{"formula": "intermetallic BaCo2Al9", "sg": "P6/mmm", "xc": "r2SCAN", "atomic volume [A^3/atom]": 18}
{"formula": "GaSbO4 (gallium antimonate)", "sg": "Cmmm", "case": "temperature: 300 K", "xc": "r2SCAN", "upper cut-off frequency enclosing 50% of the integrated spectral thermal conductivity κ(ω) [cm-1]": 111, "upper cut-off frequency enclosing 90% of the integrated spectral thermal conductivity κ(ω) [cm-1]": 267}
{"formula": "titanium telluride (TiTe5)", "sg": "Cm", "xc": "r²SCAN+rVV10", "energy above the convex hull [meV per atom]": 42, "E_coh per atom [eV atom⁻¹]": 3.28, "volumetric mass density [g/cm^3]": 6.16, "DFT+SOC formation energy [eV atom⁻¹]": -0.368}
{"formula": "Hf2ZrPt", "sg": "P4/mmm", "xc": "r2SCAN", "Hf 5d projected DOS at the Fermi level (states/eV per Hf atom)": 0.89, "Zr 4d projected DOS at the Fermi level (states/eV per Zr atom)": 0.66, "Pt 5d projected DOS at the Fermi level (states/eV per Pt atom)": 0.19}
{"formula": "famatinite Cu3SbS4", "sg": "I-42m", "xc": "PBEsol + SOC", "plasma energy ħω_p [eV]": 1.8, "⟨v_F²⟩^(1/2) [×10⁶ m/s]": 0.32, "Allen–Dynes logarithmically averaged phonon energy [meV]": 15, "λ-weighted rms phonon frequency √⟨ω²⟩ [meV]": 22, "electron-phonon coupling constant λ times mean square phonon energy [meV²]": 120, "phonon energy at 50% of the integrated e-ph coupling strength λ [meV]": 12}
{"formula": "Zn3P2S8", "sg": "P-4n2", "case": "Li_{Zn}, 2a position with (x, y, z) = (0, 0, 0)", "xc": "r²SCAN with HSE06 band edges", "remark": "further charges may be stable", "zero-phonon transition energy for electron capture by the q = 0 defect [eV]": 2.82, "relaxation energy for electron capture in charge state 0 [eV]": 0.69, "average phonon energy for electron capture in charge state 0 [meV]": 35, "HR factor S, lower limit (e⁻ capture, charge state 0)": 19.9, "classical energy barrier to non-radiative electron capture by the defect in charge state 0 [eV]": 1.62, "emission maximum assuming radiative electron capture by a center of charge 0 [eV]": 2.12}
{"formula": "intermetallic CaLa2Al", "sg": "P4/mmm", "xc": "r2SCAN", "Ca 3d projected DOS at the Fermi level (states/eV per Ca atom)": 0.50, "La 5d projected DOS at the Fermi level (states/eV per La atom)": 1.09, "La 4f projected DOS at the Fermi level (states/eV per La atom)": 0.079, "Al 3p projected DOS at the Fermi level (states/eV per Al atom)": 0.31}
{"formula": "Mg3N2 (magnesium nitride)", "sg": "R-3c", "case": "at a pressure of 4 GPa", "xc": "r2SCAN", "frequency of the lowest Γ-point optical mode (negative values denote imaginary frequencies) [cm-1]": 235.8, "lattice thermal conductivity at 300 K, averaged over x, y and z [W/m·K]": 19.63, "κph(300 K) perpendicular to the c axis [W/m·K]": 19.12, "c-axis component of the lattice thermal conductivity tensor at 300 K [W/m·K]": 20.64, "mean κ_lat of the monoisotopic crystal at T = 300 K [W/m·K]": 20.59}
{"formula": "Te0.52S0.4Si0.08 glass", "xc": "r²SCAN+rVV10", "remark": "a learned potential made the glass; its conductivities tend to be high", "amorphous limit of thermal conductivity (Cahill–Pohl) at 300 K [W/m·K]": 0.27, "high-temperature amorphous limit of thermal conductivity (Cahill–Pohl) [W/m·K]": 0.27, "vL [km s⁻¹]": 2.32, "shear wave speed [km s⁻¹]": 1.27}
{"formula": "Ca(SCN)2 (calcium thiocyanate)", "sg": "C2/c", "case": "temperature: 300 K", "xc": "r2SCAN", "intragranular κ_lat along the b axis (grain size 100 nm) [W/m·K]": 1.4}
{"formula": "strontium nickel oxide (Sr3Ni2O6)", "sg": "R-3c", "xc": "r²SCAN+U", "remark": "the magnetic order is undecided", "largest atom-resolved magnetic moment [Bohr magnetons]": 1.69, "magnetic polarization J [T]": 0.17, "magnetic energy difference ΔE = E_other − EFM (lowest-energy other order) [meV per magnetic atom]": 0.0}
{"formula": "palladium platinum antimonide (PdPt4Sb2)", "sg": "P4/mmm", "xc": "r2SCAN", "remark": "metallic, and in good metals electrons carry most of the heat", "Pugh ratio (K/G)": 3.97, "vl [km s⁻¹]": 3.99, "vt [km s⁻¹]": 1.73, "average speed of sound [km s⁻¹]": 1.96, "Debye temperature θD [K]": 223, "glass limit of κ_lat [W/m·K]": 0.61}
{"formula": "ScRhIr2B2", "sg": "Cmmm", "xc": "r2SCAN", "ρ × λ (worst axis) [×10⁻¹⁶ Ω m²]": 24.8}
{"formula": "rubidium cerium yttrium telluride (Rb3Ce2YTe6)", "sg": "C2/m", "case": "temperature: 300 K", "xc": "r²SCAN+rVV10", "upper cut-off frequency enclosing 50% of the integrated spectral thermal conductivity κ(ω) [cm-1]": 43, "upper cut-off frequency enclosing 90% of the integrated spectral thermal conductivity κ(ω) [cm-1]": 81}
{"formula": "C4HN5", "sg": "P21/c", "case": "uniaxial strain ε = +1.5% along [100]", "xc": "r²SCAN+D3(BJ)", "maximum first-shell bond length around hydrogen [Å]": 1.023}
{"formula": "rock salt strontium sulfide", "sg": "Fm-3m", "case": "Li_{Sr}, at the chemical potential limit most favorable to the defect", "xc": "r²SCAN+rVV10 with HSE06 band edges", "defect formation enthalpy with the Fermi energy at midgap [eV]": 0.57}
{"formula": "strontium gold indium germanide (Sr2Au4In3Ge)", "sg": "P-4m2", "xc": "r2SCAN", "volumetric mass density [g/cm^3]": 9.42}
{"formula": "BaMn2As2O", "sg": "P4/mmm", "case": "neutral V_{Mn}, 24 atoms per supercell", "xc": "PBEsol+DMFT", "long-time d-shell moment in the paramagnet (maximum over sites) [Bohr magnetons]": 3.764, "largest unscreened (instantaneous) d-shell local moment [Bohr magnetons]": 3.913}
{"formula": "scandium carbide (Sc4C3)", "sg": "I-43d", "case": "neutral V_{C}, at the C-rich extreme", "xc": "r2SCAN", "ΔM_tot [Bohr magnetons]": 0.0}
{"formula": "copper platinum oxide (CuPtO2)", "sg": "Pmmm", "xc": "r²SCAN+U", "Vzz at the Cu nucleus [×10²¹ V/m²]": 4.43, "asymmetry parameter of the electric field gradient at Cu": 0.23, "Cu NQCC (absolute value) [MHz]": 23.5, "highest nuclear quadrupole resonance frequency of copper [MHz]": 11.9, "Vzz at the O nucleus [×10²¹ V/m²]": -5.34, "asymmetry parameter of the electric field gradient at O": 0.50}
{"formula": "bismuth gold scandium oxide (BiAuSc2O6)", "sg": "Cm", "xc": "PET-MAD, harmonic, on a structure that the potential relaxed and DFT didn't", "minimum optical mode frequency at Γ from a machine-learning force field (MLFF, imaginary modes negative) [cm-1]": 29, "MLIP highest zone-center phonon frequency without the non-analytical correction [cm-1]": 674, "phonon ω_min over cell-doubling q (ML potential, < 0 if imaginary) [cm-1]": 29, "MLIP minimum phonon frequency ω_min (negative if imaginary, otherwise 0) [cm-1]": 0, "highest phonon wavenumber calculated with a machine-learning force field [cm-1]": 707, "average phonon frequency from a machine-learning interatomic potential [cm-1]": 322}
{"formula": "Ba4Mn2O7", "sg": "Cmce", "xc": "r²SCAN+U shifted to the HSE06 gap", "static refractive index n(0)": 2.11, "high-frequency relative permittivity": 4.47, "refractive index at 589 nm": 2.21, "zero-frequency electronic birefringence Δn(0)": 0.041, "589 nm birefringence": 0.022, "Abbe number Vd": 13}
{"formula": "palladium zirconium oxide (PdZrO3)", "sg": "P-1", "xc": "r2SCAN", "atomic volume [A^3/atom]": 12}
{"formula": "rhombohedral RbNdS2(10-14)/tetragonal BaTiO3(210) interface", "xc": "r²SCAN+rVV10 with HSE06 band edges", "remark": "4f levels left out", "ΔEv (RbNdS2 relative to BaTiO3) [eV]": 1.06, "ΔEc (RbNdS2 relative to BaTiO3) [eV]": 0.854}
{"formula": "Rh2Te2IBr", "sg": "Cm", "xc": "r²SCAN+rVV10", "√⟨u_a²⟩ of I at 298 K [Å]": 0.105, "u_rms(I) along b at 298 K [Å]": 0.092, "rms thermal displacement of I atoms parallel to c at 298 K [Å]": 0.101, "√⟨u_a²⟩ of Br at 298 K [Å]": 0.113, "u_rms(Br) along b at 298 K [Å]": 0.105, "rms thermal displacement of Br atoms parallel to c at 298 K [Å]": 0.105}
{"formula": "Mn2NiIn", "sg": "F-43m", "xc": "r2SCAN", "free-carrier plasma energy without interband screening [eV]": 4.42, "lowest plasmon excitation energy [eV]": 13.39, "solar absorptance of an opaque sample [%]": 47, "visible light transmittance of a 10 nm film [%]": 32, "average imaginary part of the interband relative permittivity (800–2500 nm)": 25}
{"formula": "KIn(SeO4)2", "sg": "R-3", "xc": "r2SCAN", "atomic volume [A^3/atom]": 15}
{"formula": "Ba3P2 (barium phosphide)", "sg": "P-3m1", "xc": "r²SCAN+rVV10", "average Bader charge of Ba [e]": 1.27, "average Bader charge of P [e]": -1.91}
{"formula": "Bi2NiGeO6", "sg": "R3", "xc": "r²SCAN+U", "dE_g/dP [meV/GPa]": 7.7, "calculated band gap volume deformation potential [eV]": -0.89, "calculated slope of the minimum direct gap vs. ln(V/V0) [eV]": -1.03, "volume scaling exponent of the magnetic moment": -0.03, "modulus of hydrostatic compression [GPa]": 116}
{"formula": "Na2PdPtO4", "sg": "P2/m", "xc": "r2SCAN", "electron occupation of the 4d subshell per palladium atom": 8.6, "occupied Pd 4d band center relative to the valence band maximum [eV]": -2.20, "electron occupation of the 5d subshell per platinum atom": 7.7, "occupied Pt 5d band center relative to the valence band maximum [eV]": -3.88, "electron occupation of the 2p subshell per oxygen atom": 5.0, "occupied O 2p band center relative to the valence band maximum [eV]": -3.86}
{"formula": "gallium germanide (Ga3Ge)", "sg": "I4/mmm", "xc": "r2SCAN", "NN Ga–Ga separation [Å]": 2.74, "distance between the nearest gallium and germanium atoms [Å]": 2.74}
{"formula": "intermetallic Sc4Pd5Au", "sg": "C2/m", "xc": "r2SCAN", "Sc 3d projected DOS at the Fermi level (states/eV per Sc atom)": 0.77, "Pd 4d projected DOS at the Fermi level (states/eV per Pd atom)": 0.19, "Au 5d projected DOS at the Fermi level (states/eV per Au atom)": 0.095}